DFT results

film of Sr<sub>4</sub>P<sub>2</sub>O (001) [I4/mmm] on AlF<sub>3</sub> (01-12) [R-3c] by r²SCAN+rVV10 -> work of interfacial separation 0.643 J m-2, shortest interatomic distance across the interface 2.36 Å, interface dipole Δ -0.810 eV
film of AgLaOS (102) [P4/nmm] on InP (110) [F-43m] by r²SCAN+rVV10 -> work of interfacial separation 0.82 J m-2, shortest interatomic distance across the interface 2.23 Å, interface dipole Δ -0.94 eV
film of Cs<sub>2</sub>PbCl<sub>6</sub> (100) [Fm-3m] on GdNbO<sub>4</sub> (010) [C2/c] by r²SCAN+rVV10 -> work of interfacial separation 0.253 J m-2, shortest interatomic distance across the interface 3.02 Å, interface dipole Δ -1.17 eV
film of SrF<sub>2</sub> (110) [Fm-3m] on MgB<sub>7</sub> (001) [Imma], lattice match 2 by r²SCAN+rVV10 -> work of interfacial separation 0.859 J m-2, shortest interatomic distance across the interface 1.54 Å, interface dipole Δ -2.02 eV
film of V<sub>3</sub>Si (100) [Pm-3n] on SrSi<sub>6</sub>N<sub>8</sub> (100) [Imm2] by r²SCAN+rVV10 (remark: this method failed a lab check: work of separation) -> work of interfacial separation 3.26 J m-2
film of Ac (111) [Fm-3m] on SrAl<sub>4</sub>O<sub>7</sub> (100) [C2/c] by r²SCAN+rVV10 (remark: this method failed a lab check: work of separation) -> work of interfacial separation 1.15 J m-2
I41/amd Sn(100) on P63/mcm Ti5Si3(10-10), fit 4 by r²SCAN+rVV10 -> work of interfacial separation 3.00 J m-2, shortest interatomic distance across the interface 2.73 Å, interfacial contact potential 0.457 eV
I4/mcm TiSb2(110) on Imma BaAg2(011) by r²SCAN+rVV10 -> work of interfacial separation 1.29 J m-2, shortest interatomic distance across the interface 2.67 Å, interfacial contact potential 2.35 eV
Ca (111)–TaN-terminated ε-Fe2N-type Ta<sub>2</sub>N (−12−11) interface by r²SCAN+rVV10 -> work of separation (WoS) 2.08 J m-2, work of adhesion W<sub>ad</sub> (at most 2γ_metal) 1.12 J m-2, equilibrium contact angle 0 deg, interfacial distance 2.58 Å
P213 CoSi(110) on P21/c MoO2(100), fit 2 by r²SCAN+rVV10 -> work of interfacial separation 1.47 J m-2, shortest interatomic distance across the interface 1.68 Å, interfacial contact potential 0.785 eV
film of Ga<sub>2</sub>O<sub>3</sub> (01-12) [R-3c] on Mg<sub>2</sub>SiO<sub>4</sub> (010) [Pnma] by r²SCAN+rVV10 -> work of interfacial separation 2.06 J m-2, shortest interatomic distance across the interface 1.82 Å, interface dipole Δ -0.0589 eV
film of ScAl<sub>3</sub> (111) [Pm-3m] on Al<sub>4</sub>CO<sub>4</sub> (110) [Cmc2<sub>1</sub>] by r²SCAN+rVV10 (remark: this method failed a lab check: work of separation) -> work of interfacial separation 1.21 J m-2
I-42d AgInSe2(101) on Pm-3m TlCl(110) by r²SCAN+rVV10 -> work of interfacial separation 0.38 J m-2, shortest interatomic distance across the interface 2.49 Å, interface dipole Δ 0.94 eV
film of HfS<sub>2</sub> (0001) [P-3m1] on AlNbO<sub>4</sub> (001) [C2/m] by r²SCAN+rVV10 -> work of interfacial separation 0.314 J m-2, shortest interatomic distance across the interface 3.08 Å, interface dipole Δ -0.134 eV
Pnnm RuSb2(101) on Fm-3m PbS(100) by r²SCAN+rVV10 -> work of interfacial separation 0.84 J m-2, shortest interatomic distance across the interface 2.46 Å, interface dipole Δ 0.76 eV
Co(0001) on MoN(10−11) (δ-MoN structure) by r²SCAN+rVV10 (remark: this method failed its lab check) -> work of separation (WoS) 3.42 J m-2, work of adhesion W<sub>ad</sub> (at most 2γ_metal) 3.42 J m-2, equilibrium contact angle 70 deg